Calculated properties

Al5CuIr4 in P4/mmm / SevenNet-0 (machine-learned potential) / cell volume V: 136.5 Å³ / number of atoms in the cell: 10
AuBPAs in Pmm2 / PET-OMat-S (machine-learned potential) / cell volume V (4 atoms): 66.75 Å³ / volume per atom: 16.69 Å³
RaAgPoF in P4/nmm / HSE06 / cell volume V: 222.8 Å³ / number of formula units Z: 2
Ga3Al2N3As2 in R3m / rev-vdW-DF2 / cell volume V (hexagonal axes, 30 atoms): 474.6 Å³
weberite-type NbLa3O7 in Pnma / GGA-PBEsol / cell volume V (Z = 4): 650.9 Å³
ZnPd6Mn in P4/mmm / r²SCAN / cell volume V (8 atoms): 117.3 Å³
Cd4Mg2S3Se3 in P2/m / GGA-PBEsol / cell volume V (Z = 1): 244.2 Å³
Sc2Zn2O5 in R3m / r²SCAN / cell volume V (hexagonal axes, 27 atoms): 329.4 Å³
TiHgCdSe4 in I-4 / TM / cell volume V (14 atoms): 375.1 Å³
In3SnGeBiAs2 in R3m / r²SCAN / cell volume V (hexagonal axes): 742.6 Å³ / number of atoms in the cell: 24 / volume per atom: 30.94 Å³
CuI2Cl in Cm / r2SCAN+rVV10 / cell volume V (8 atoms): 244.2 Å³
Au3La in P6_3/mmc / r²SCAN / cell volume V (8 atoms): 181.5 Å³
VInSe2 in P-6m2 / HSE06 / cell volume V: 84.57 Å³ / number of atoms in the cell: 4 / volume per atom: 21.14 Å³
TiSi2O6 in C2 / rigid-ion Morse (force field) / cell volume V (18 atoms): 258.5 Å³ / volume per atom: 14.36 Å³
Al5CuLa in P4/mmm / r²SCAN / cell volume V (7 atoms): 134.0 Å³ / volume per atom: 19.15 Å³
HgMg3S4 in R3m / r²SCAN / cell volume V (hexagonal axes): 562.6 Å³ / number of formula units Z: 3
LaCu2NaP2 in P-3m1 / GGA-PBEsol / cell volume V: 111.4 Å³ / number of formula units Z: 1
AlZnCa4 in P4/mmm / GGA-PBEsol / cell volume V: 176.7 Å³ / number of atoms in the cell: 6
Lu2SeS2 in Immm / r2SCAN+rVV10 / cell volume V: 254.2 Å³ / number of atoms in the cell: 10
AuHSe in P-1 / vdW-DF-C09 / cell volume V: 119.7 Å³ / number of atoms in the cell: 6 / volume per atom: 19.95 Å³
ordered In0.75Al0.25Sb in P3m1 / r2SCAN+rVV10 / cell volume V (8 atoms): 265.7 Å³ / volume per atom: 33.22 Å³
Heusler TiAlRu2 in Fm-3m / LDA / cell volume V: 214.7 Å³ / number of atoms in the cell: 16
YbCsS2 in R-3m / GGA-PBEsol / cell volume V (hexagonal axes, Z = 3): 323.4 Å³ / volume per atom: 26.95 Å³
D022 TaAl3 in I4/mmm / r²SCAN / cell volume V (8 atoms): 125.1 Å³ / volume per atom: 15.64 Å³